| Formula | Symmetry | Functional | Remark | Result |
|---|---|---|---|---|
| ordered MgSb0.5As1.5 | C2, #5 | optB86b-vdW | - | unit cell volume (12 atoms) 305.4 Å³ |
| BaCo2Ga6Al3 | P6/mmm | r²SCAN | - | unit cell volume 207.6 Å³; number of formula units Z 1 |
| Bi2SbTe3 | P-3m1, #164 | PET-OMat-S (machine-learned potential) | - | unit cell volume (Z = 1) 191.9 Å³; volume per atom 31.98 Å³ |
| Ba3P3O10Cl | Pca2_1, #29 | vdW-DF2 | - | unit cell volume 1206 Å³; number of atoms in the cell 68 |
| MgCd5Te6 | P3m1, #156 | revPBE | - | unit cell volume 452.3 Å³; number of atoms in the cell 12 |
| HfZrVTiO8 | Pm, #6 | MACE-MPA-0 (machine-learned potential) | - | unit cell volume 230.4 Å³; number of formula units Z 1; volume per atom 19.20 Å³ |
| CrPt12Al3 | P4/mmm | r²SCAN | - | unit cell volume (16 atoms) 235.8 Å³ |
| Sc3ZrAs2 | P-4m2, #115 | MS0 | - | unit cell volume (6 atoms) 121.3 Å³ |
| B1 InSe | - | MS-B86bl | - | unit cell volume (8 atoms) 203.5 Å³ |
| Mn2FeGa3 | P4/mmm, #123 | r²SCAN | - | unit cell volume 82.20 Å³; number of formula units Z 1; volume per atom 13.70 Å³ |
| MgGa2SiN4 | Pmn2_1, #31 | r²SCAN | - | unit cell volume (16 atoms) 175.7 Å³ |
| Ti4AlC2Sb | P-6m2, #187 | r²SCAN | - | unit cell volume (Z = 1) 115.2 Å³; volume per atom 14.40 Å³ |
| TiZrN2 | C2/m, #12 | LDA | - | unit cell volume 250.7 Å³; number of formula units Z 6; volume per atom 10.45 Å³ |
| ZrMoSe5 | I4mm, #107 | GGA-PBEsol | - | unit cell volume 561.7 Å³; number of atoms in the cell 14; volume per atom 40.12 Å³ |
| Heusler Co2FeGe | Fm-3m | r²SCAN | - | unit cell volume (Z = 4) 186.2 Å³ |
| Rb2CaSn | Cmcm, #63 | PET-OMAD-S (machine-learned potential) | - | unit cell volume 777.3 Å³; number of atoms in the cell 16 |
| Ag4Br3I | Pm-3m, #221 | HSE | - | unit cell volume 207.3 Å³; number of formula units Z 1 |
| ScHfCu2 | Fm-3m, #225 | r²SCAN | - | unit cell volume (16 atoms) 268.8 Å³ |
| SrCu2RhN3 | Pmm2 | r²SCAN | - | unit cell volume (21 atoms) 396.3 Å³ |
| LiNbIrTl | F-43m | r²SCAN | - | unit cell volume 259.8 Å³; number of formula units Z 4 |
| L11 CuNi | - | HSE | doubtful | unit cell volume (hexagonal axes) 70.51 Å³; number of atoms in the cell 6; volume per atom 11.75 Å³ |
| HfVO4 | Cmmm, #65 | PET-OMat-S (machine-learned potential) | - | unit cell volume 138.4 Å³; number of formula units Z 2; volume per atom 11.53 Å³ |
| Ta2Nb3N5 | P-6m2 | GGA-PBEsol | - | unit cell volume 106.5 Å³; number of formula units Z 1; volume per atom 10.65 Å³ |
| Ag | Fm-3m, #225 | GGA-PBEsol | - | unit cell volume 66.51 Å³; number of atoms in the cell 4 |
| hcp Au | - | LDA | - | unit cell volume 33.72 Å³; number of atoms in the cell 2 |
| FeInAsO | P4/nmm, #129 | r²SCAN | - | unit cell volume 126.2 Å³; number of atoms in the cell 8 |
| SrYO2 | P21/m | r²SCAN | - | unit cell volume (Z = 20) 1475 Å³; volume per atom 18.44 Å³ |
| Y2Hf2O7 | C2/m, #12 | r²SCAN+D3(BJ)-ATM | - | unit cell volume (Z = 2) 353.1 Å³ |
| In3GaSe3S | P3m1 | PBE+D3(BJ) | - | unit cell volume 217.6 Å³; number of formula units Z 1 |
| NiAs-type CrSb | - | GGA-PBEsol | - | unit cell volume (Z = 2) 78.43 Å³ |
| AgGaSe2O8 | C2/m, #12 | MACE-MPA-0 (machine-learned potential) | - | unit cell volume (24 atoms) 362.1 Å³ |
| ferroelectric NaNO2 | - | r²SCAN | - | unit cell volume 102.5 Å³; number of atoms in the cell 8 |